Computed values

## cubic zinc dioxide, Ga substituting for Zn, sublattice concentration 1/16
r²SCAN+D4 results
theoretical energy separation between the highest filled and lowest empty states: 0.000 eV

## In₂Ti₃Zn₂ (space group Cmmm)
r2SCAN results
maximum spin moment within an atomic sphere: 1.03 Bohr magnetons

## calcium hafnium oxide (space group P4mm)
r2SCAN results
highest polar LO phonon frequency: 778 cm^-1

## F₉K₅Th (space group Cmc2₁)
r2SCAN results
theoretical minimum direct band gap with spin-orbit coupling: 6.91 eV

## stannous telluride (space group R3m)
r²SCAN+rVV10 results
percentage change in lattice constant a for a volume change of 1%: 0.22
relative change in cell parameter c (%) for a relative volume change of 1%: 0.56

## wolframite-type gallium orthotantalate, evaluated at temperature T = 600 K
r2SCAN results
median free path of the heat carriers: 15 nm
median v_g (heat carriers): 3.0 km/s
median heat-carrier lifetime: 4.6 ps

## CaF₈LiU(110) slab (space group I4̄), F termination above F and F, from the bulk band edges
r²SCAN+U results
valence band maximum below the vacuum level: 8.68 eV

## Ca2Cu2ThS5 (space group C2/m)
r2SCAN results
effective electron mass at 4° to the [101̄] direction: 0.47 m₀
effective mass of electrons along the crystallographic b axis: 0.71 m₀
effective electron mass at 14° to the [101] direction: 2.0 m₀

## Ag₃Ca₂O₆Ru (space group C2/m), evaluated at temperature T = 600 K
r2SCAN results
force from third-order IFCs as % of that from second-order IFCs at classical thermal displacements: 26
percent 4-phonon contribution to τ⁻¹ of heat-carrying phonons: 31
coherence contribution to lattice thermal conductivity in percent: 13

## BeCdHgTe₃(010) slab (space group Cm), slab thickness = 6.5 Å
PET-MAD-S 1.6 (machine-learned potential) results
surface energy: 0.27 J m⁻²

## Ca₂PZn (space group Amm2)
r2SCAN results
imaginary part of the interband dielectric function at 3 eV: 7.7
imaginary part of the interband dielectric function at 5 eV: 6.2

## GaNbZr(100) slab (space group I4/mmm), slab thickness = 3.8 Å
PBEsol results
electronic DOS in a window of about ±0.2 eV centered on the Fermi energy: 1.500 states/eV per atom